| Crystal | Space group | Theory | Result |
|---|---|---|---|
| Ag2ZnCl4 | Pmn21 | r2SCAN+rVV10 | cell volume V (Z = 2) 335.2 Å³; volume per atom 23.94 Å³ |
| Ta2Pd3Ag | P4mm | DFT (LDA) | unit cell volume 92.91 Å³; number of formula units Z 1 |
| Ta$_2$AsP | Imm2 | SevenNet-l3i5 (machine-learned potential) | cell volume V 135.1 Å³; number of formula units Z 2; volume per atom 16.89 Å³ |
| InNa$_3$KBr$_5$ | I4mm | r2SCAN+rVV10 | unit-cell volume (Z = 2) 596.2 Å³ |
| Cr$_2$Ni$_4$K$_3$F$_{18}$ | C2 | r2SCAN+U+rVV10 | volume of the conventional unit cell 790.0 Å³; number of formula units Z 2 |
| ZrLiNO | Pmmn | DFT-PBEsol | volume of the conventional unit cell (8 atoms) 86.11 Å³ |
| HfNbCN | I-4m2 | DFT-HSE06 | conventional cell volume 182.8 Å³; number of formula units Z 4 |
| PdNiK$_2$F$_6$ | P4/mmm | r2SCAN+U | conventional cell volume (10 atoms) 142.1 Å³; volume per atom 14.21 Å³ |